r2SCAN meta-GGA gives monoclinic TiBi3SbO9 in P21 a cell volume per atom of 13.3 Å^3/atom.